Simulation summary

r2SCAN run on Ag2PbRhF8 (space group P2/m) finished: states at Fermi level with spin-orbit coupling = 0.44 per eV per atom
DD-RSH-CAM run on Li2ZnSnSe4 (space group Pc), Al on Zn's site finished: transition level above valence band (+1/-1) = 2.63 eV, transition level below conduction band (+1/-1) = 0.63 eV
r²SCAN+rVV10 run on KCdBr2F (space group P21/m) finished: volume = 27.2 Å³ per atom
r2SCAN run on Pm3MgAlS7 (space group P63) finished: hole mass (in the ab plane) = 0.97 m_e, hole mass (along c) = 1.6 m_e
r2SCAN run on Y3Mg3PtCuGa (space group P-6) finished: interband ε2 (0.5 eV) = 54, interband ε2 (0.75 eV) = 52, interband ε2 (1 eV) = 29, interband ε2 (1.25 eV) = 25, interband ε2 (1.5 eV) = 23, interband ε2 (2 eV) = 21
r2SCAN run on Mg2Ir (space group I4/mcm), recoil-free γ-ray resonance absorption by iridium-193 finished: isomer shift against Ir metal (Ir) = 0.56 mm/s
r2SCAN run on RbLi4Ag3Cl12 (space group Im-3) finished: field gradient Vzz (Rb) = 0.00 ×10²¹ V/m², field gradient Vzz (Li) = 0.02 ×10²¹ V/m², field gradient Vzz (Ag) = -2.30 ×10²¹ V/m², field gradient's asymmetry (Ag) = 0.52, field gradient Vzz (Cl) = 17.2 ×10²¹ V/m², field gradient's asymmetry (Cl) = 0.35
MACE-MPA-0 (machine-learned potential) run on Hf3TiIn (space group Imm2), +2% uniaxial strain parallel to [100] finished: lowest optical phonon at the zone centre (negative if imaginary) = 53.98 cm⁻¹
r2SCAN run on Rb8Na16NbSb7Se32 (space group I-42m), (101) surface (remark: may be polar) finished: surface energy = 0.36 J/m²
r2SCAN run on CuSc2B4O10 (space group P21/c) finished: vibrational free energy (50 K) = 106 meV/atom, vibrational free energy (100 K) = 106 meV/atom, vibrational free energy (200 K) = 102 meV/atom, vibrational free energy (298 K) = 93 meV/atom, vibrational free energy (600 K) = 38 meV/atom, vibrational free energy (1000 K) = -85 meV/atom
PBEsol run on BaYMnS4 (space group P21/m), Ca substituting for Ba, 1 in 4 finished: lattice constant a = 6.479 Å, lattice constant b = 6.039 Å, lattice constant c = 8.322 Å, mean distance from the doped site to its 8 nearest neighbours = 3.094 Å, change in volume per atom = -2.194 %
r²SCAN+rVV10 run on Tl3PO3S (space group P63) finished: electrons per atom (filled shells, O 2p) = 4.9, band centre from the valence band top (filled shells, O 2p) = -3.39 eV, electrons per atom (filled shells, S 3p) = 4.5, band centre from the valence band top (filled shells, S 3p) = -1.80 eV
HSE06 run on ZnCdGeSiAs4 (space group I-4) finished: volume = 23.4 Å³ per atom
r2SCAN run on MnIr5Al6 (space group Cmmm) finished: calculated band gap = 0.00 eV
r2SCAN run on Ba4Nb2O9 (space group P63/m) finished: shear modulus = 33.5 GPa, Young's modulus = 88.2 GPa, Poisson ratio = 0.32, density = 5.49 g/cm³, hydrostatic bulk modulus = 79.7 GPa, universal anisotropy index = 0.09
r²SCAN with HSE06 band edges run on Y2(CN2)3 (space group R-3c), substitutional Hf on the Y site finished: transition level above valence band (+1/-1) = 4.12 eV, transition level below conduction band (+1/-1) = 1.10 eV, transition level above valence band (-1/-3) = 5.06 eV
r2SCAN run on KNaMg2Si4O10F2 (space group C2) finished: bulk modulus = 73 GPa
r2SCAN run on La2InO2 (space group I4/mmm) finished: mean electron mass = 1.30 electron masses
r2SCAN run on Au6Zn2Ga (space group C2/m) finished: mean interband ε2 from 800 to 2500 nm = 47
r2SCAN run on Sc8Zn (space group I4/mmm) finished: resistivity times mean free path along worst axis = 33.6 ×10⁻¹⁶ Ω m², spin polarisation of current = -9 %
r2SCAN run on Zr2Pd3Cu (space group P4mm) finished: density = 9.34 g/cm³, energy above competing phases = -9 meV/atom, cohesive energy = 5.26 eV/atom, states at Fermi level = 0.30 per eV per atom
r²SCAN+rVV10 with HSE06 band edges run on CaAgBi (space group P63mc), Li on Ca's site, in the growth that favours it most finished: formation energy with Fermi level in mid gap = -0.10 eV
r2SCAN run on Sr3Ca7Zn4 (space group C2/m) finished: energy above hull = 58 meV/atom, cohesive energy = 1.94 eV/atom, density = 2.69 g/cm³
r²SCAN+rVV10 run on Bi2Zn2Sb4Te4Se2S5 (space group P-3m1), neutral missing Zn atom, in the zinc-rich limit finished: defect formation energy = 3.08 eV
LDA (VWN) run on TiIrCu (space group Cmcm), at 2.5 GPa finished: calculated band gap = 0.00 eV
r2SCAN run on Ba4Y2Cu5FeO14 (space group Cmmm), (130) surface, ending in O over O, O, O, BaCu and YCu and, on the other side, ending in O over O and O finished: mean surface energy = 1.11 J/m², mean tensile surface stress averaged over directions = 0.8 N/m
HSE06 run on amorphous La2Si2O7, Ta on La's site, mean over sites (remark: this method missed its lab check; a learned potential made the glass) finished: vertical level above valence band (charge -1 to 0) = 3.32 eV, vertical level below conduction band (charge -1 to 0) = 2.52 eV
r2SCAN run on SrLaAgGe (space group F-43m) finished: reflectance (450 nm) = 63 %, reflectance (550 nm) = 57 %, reflectance (633 nm) = 49 %, reflectance (650 nm) = 47 %
r2SCAN run on Mn6CoRu (space group Cmmm) finished: nearest neighbours (Mn–Co) = 2.54 Å, nearest neighbours (Mn–Mn) = 2.61 Å, nearest neighbours (Mn–Ru) = 2.61 Å
PBEsol+DMFT at 600 K with a fixed double counting run on YTiGe (space group Pnma), double counting: fixed, bands: pbesol, kelvin: 600 finished: magnetic ions' share of the states at the poorer edge of the gap by DMFT, taken as 0 if there is no gap or a wide band sets it = 0.00 %
r2SCAN run on Ba3In3Ga (space group C2/m) finished: mean Bader charge (Ba) = 1.15 e, mean Bader charge (In) = -0.91 e, mean Bader charge (Ga) = -0.74 e
r2SCAN run on Sr2NiIr3Ga4 (space group P-4m2) finished: elastic constant (C11) = 161 GPa, elastic constant (C12) = 73.1 GPa, elastic constant (C13) = 104 GPa, elastic constant (C33) = 161 GPa, elastic constant (C44) = 42.5 GPa, elastic constant (C66) = 34.5 GPa